Computed values

We ran SevenNet-l3i5 (machine-learned potential) on Pt2Mo (Immm, orthorhombic) and found that its volume of the unit cell (6 atoms) is 92.85 Å³. When Hg2Ag2BaS4 (P-1, triclinic) is calculated with r²SCAN+rVV10, the volume of the unit cell (9 atoms) is 215.9 Å³ and the volume per atom is 23.99 Å³. We ran r²SCAN+rVV10 on InAlSnO5 (P2/m) and found that its volume of the unit cell is 178.7 Å³ and its number of atoms in the cell is 16. When Ge2BiScS5 (P3m1, trigonal) is calculated with rev-vdW-DF2, the volume of the unit cell (Z = 1) is 196.9 Å³ and the volume per atom is 21.88 Å³. When Al3Rh2Ru (P4/mmm, tetragonal) is calculated with HSE, the volume of the unit cell is 78.49 Å³ and the number of atoms in the cell is 6. We ran DFT-LDA on SnCdCu2SSe3 (Cm, monoclinic) and found that its volume of the unit cell is 358.1 Å³ and its number of atoms in the cell is 16. We ran r²SCAN on ZnSnF6 (R-3) and found that its volume of the unit cell (hexagonal axes) is 318.5 Å³ and its number of atoms in the cell is 24. We ran HSE on CdGeN2 (I-42d, tetragonal) and found that its volume of the unit cell (16 atoms) is 207.8 Å³. When bulk Janus 3R-MoSSe is calculated with GFN1-xTB (tight binding) (remark: doubtful: it relaxed to a cell whose proportions differ from the given one's by over 8%), the volume of the unit cell (hexagonal axes) is 169.2 Å³, the number of formula units Z is 3 and the volume per atom is 18.80 Å³. We ran r²SCAN on WTiInN2 (P4/nmm, tetragonal) and found that its volume of the unit cell (Z = 16) is 1112 Å³. We ran GGA-PBEsol on ZrHf3S8 (P-42m, tetragonal) and found that its volume of the unit cell is 237.6 Å³ and its number of formula units Z is 1. When Nb2WZn (P4/mmm) is calculated with PET-OMat-S (machine-learned potential), the volume of the unit cell (4 atoms) is 67.37 Å³ and the volume per atom is 16.84 Å³. When C17H14CuN5S (P-1, triclinic) is calculated with r²SCAN+rVV10, the volume of the unit cell is 786.6 Å³, the number of formula units Z is 2 and the volume per atom is 10.35 Å³. When SiTe (Cmc21, orthorhombic) is calculated with SCAN+rVV10, the volume of the unit cell is 229.0 Å³ and the number of formula units Z is 4. We ran r²SCAN+rVV10 on Cu4MgLi7Ge3Si (P-43m, cubic) and found that its volume of the unit cell is 207.0 Å³ and its number of formula units Z is 1. We ran r²SCAN+rVV10 on Ba2Rb2O3 (C2/m, monoclinic) and found that its volume of the unit cell (14 atoms) is 353.4 Å³.